{"formula": "aluminium monosulfide", "sg": "#12", "xc": "r²SCAN+rVV10", "energy above hull [meV/atom]": 99, "cohesive energy [eV/atom]": 4.36, "density [g/cm³]": 2.19}
{"formula": "AgGaP2Se6", "sg": "#163", "experiment": "AgGaP2Se6 (β, trigonal): density 5.05 g/cm³ (calculated from lattice parameters, X-ray density)", "xc": "r²SCAN+rVV10", "energy above hull [meV/atom]": 6, "cohesive energy [eV/atom]": 3.22, "density [g/cm³]": 5.03}
{"formula": "Th9PaO20", "sg": "#2", "xc": "DFT (r2SCAN)", "energy above hull [meV/atom]": 5, "cohesive energy [eV/atom]": 8.04, "density [g/cm³]": 10.02, "formation energy with spin-orbit coupling [eV/atom]": -4.151}
{"formula": "PaIO6", "sg": "#148", "xc": "DFT (r2SCAN)", "energy above hull [meV/atom]": 2, "cohesive energy [eV/atom]": 4.87, "density [g/cm³]": 6.20, "formation energy with spin-orbit coupling [eV/atom]": -1.785}
{"formula": "C6H8BaO10S2", "sg": "#2", "xc": "r²SCAN+rVV10", "energy above hull [meV/atom]": 148, "cohesive energy [eV/atom]": 4.81, "density [g/cm³]": 2.57}
{"formula": "CsNaZrSe3", "sg": "#63", "xc": "r²SCAN+rVV10", "energy above hull [meV/atom]": 40, "cohesive energy [eV/atom]": 4.22, "density [g/cm³]": 4.17}
{"formula": "galenobismutite (PbBi2S4)", "experiment": "density 7.19 g/cm³ (galenobismutite, X-ray density, X-ray cell)", "xc": "r²SCAN+rVV10", "energy above hull [meV/atom]": 0.0, "cohesive energy [eV/atom]": 3.45, "density [g/cm³]": 7.15, "formation energy with spin-orbit coupling [eV/atom]": -0.390}
{"formula": "BaFeSi4O10", "sg": "P21212", "experiment": "BaFeSi4O10 (gillespite, P4/ncc): density 3.4 g/cm³ (X-ray density)", "xc": "r²SCAN+U", "energy above hull [meV/atom]": 0.0, "density [g/cm³]": 3.41}
{"formula": "BiInSnBr6", "sg": "#163", "xc": "r²SCAN+rVV10", "energy above hull [meV/atom]": 78, "cohesive energy [eV/atom]": 2.72, "density [g/cm³]": 4.62, "formation energy with spin-orbit coupling [eV/atom]": -0.721}
{"formula": "C8H7NO3", "sg": "Pc", "xc": "r²SCAN+rVV10", "energy above hull [meV/atom]": 175, "cohesive energy [eV/atom]": 5.18, "density [g/cm³]": 1.61}
{"formula": "MnGe5Cl12", "sg": "C2/m", "xc": "r²SCAN+U+rVV10", "energy above hull [meV/atom]": 78, "density [g/cm³]": 3.12}
{"formula": "C30H22Cl2N2O4Pt", "sg": "#2", "xc": "r²SCAN+rVV10", "energy above hull [meV/atom]": 239, "cohesive energy [eV/atom]": 5.26, "density [g/cm³]": 1.87, "formation energy with spin-orbit coupling [eV/atom]": -0.141}